{"formula": "orthorhombic CaBa₃Se₄", "sg": "Cmmm, #65", "case": "Sb substituting for Se (next to 5 Ba and 1 Ca), 1 in 16", "xc": "r²SCAN+rVV10", "total magnetic moment per cell [μB]": 1, "largest local spin magnetic moment μ_spin [μB]": 0.523}
{"formula": "tetragonal Bi₂CaO₆", "sg": "P4₂/mnm, #136", "case": "neutral O monovacancy (site 1 of 2), 36-atom cell", "xc": "DFT (LDA)", "total magnetic moment per cell [μB]": 0.000, "largest local spin magnetic moment μ_spin [μB]": 0.000}
{"formula": "rhombohedral AgNCO", "sg": "R3̄, #148", "case": "Co substituting for Ag, 16.7% Co", "xc": "DFT-PBEsol", "total magnetic moment per cell [μB]": 2, "largest local spin magnetic moment μ_spin [μB]": 1.681}
{"formula": "trigonal In₈Te₃Se₄S", "sg": "P3m1, #156", "case": "Br substituting for Se (site 3 of 4), 1 in 12", "xc": "r²SCAN+D3(BJ)", "remark": "doubtful: the moment doesn't fit the electron count, so bands are partly filled on this k-mesh", "total magnetic moment per cell [μB]": 0.627, "largest local spin magnetic moment μ_spin [μB]": 0.037}